First-principles data

tetragonal dimanganese boride (space group #140) by r2SCAN meta-GGA -> net spin moment 0.02 Bohr magnetons per atom
tantalum vanadium oxide (Ta2VO6) (space group #162), (11-20) surface, 10.3 Å thick layer by LDA+U -> net spin moment 0.33 Bohr magnetons per atom
hafnium titanium nitride (HfTi3N5) (space group #8) by r2SCAN meta-GGA -> net spin moment 0.00 Bohr magnetons per atom
tin silicide (Sn5Si) (space group #6) by r2SCAN meta-GGA -> net spin moment 0.00 Bohr magnetons per atom
Ni2ZrAl (space group Fm-3m) by r2SCAN0 -> net spin moment 0.32 Bohr magnetons per atom
ScIrAl4GeSi (space group R3m) by r2SCAN meta-GGA -> net spin moment 0.00 Bohr magnetons per atom
Co-Ni-Pt compound Co6NiPt (space group #123), m/n superlattice, m = 2, n = 2 by r2SCAN meta-GGA -> net spin moment 1.56 Bohr magnetons per atom
CsKFeGeTe4 (space group #23) by r2SCAN meta-GGA -> net spin moment 0.50 Bohr magnetons per atom
hafnium monoboride (space group #63) by r2SCAN meta-GGA -> net spin moment 0.00 Bohr magnetons per atom
calcium manganese palladium germanide (Ca2MnPd4Ge3) (space group #115) by r2SCAN meta-GGA -> net spin moment 0.00 Bohr magnetons per atom
TaMnSi (space group P-62m) by r2SCAN meta-GGA -> net spin moment 0.00 Bohr magnetons per atom
Co-Al compound Co2Al (space group #164) by r2SCAN meta-GGA -> net spin moment 0.96 Bohr magnetons per atom